First-principles data

r2SCAN meta-GGA run on Rb2CuVS4 (Fddd) finished: cell volume (64 atoms) = 1720 Å³
Stillinger-Weber (force field) run on Zn4Te3S (P-43m) finished: cell volume (8 atoms) = 208.7 Å³, volume per atom = 26.09 Å³
HSE06 hybrid DFT run on Hf5NbCo4 (P4/mmm) finished: cell volume = 172.7 Å³, number of atoms in the cell = 10
r2SCAN meta-GGA run on ZrAu2 (I4/mmm) finished: cell volume (6 atoms) = 112.6 Å³
r2SCAN meta-GGA run on LaPd2As2 (P4/mmm) finished: cell volume (Z = 1) = 99.30 Å³
DFT (PBEsol) run on TiTaNbAl9 (Cm) finished: cell volume (24 atoms) = 374.6 Å³
PET-OMat-S (machine-learned potential) run on BaTiSe3 (P3m1) finished: cell volume = 138.8 Å³, number of atoms in the cell = 5, volume per atom = 27.75 Å³
DFT (PBEsol) run on HfZrTi2O8 (C222) finished: cell volume = 304.9 Å³, number of formula units Z = 2
r2SCAN meta-GGA run on O-form P2O5 finished: cell volume = 708.7 Å³, number of formula units Z = 8
DFT (PBEsol) run on VTaNb2N4 (P3m1) finished: cell volume (8 atoms) = 81.04 Å³
r2SCAN meta-GGA run on LiRh2P2 (P-4m2) finished: cell volume (Z = 1) = 89.25 Å³
r2SCAN meta-GGA run on Bi3Rh3O11 (P-1) finished: cell volume (Z = 1) = 213.5 Å³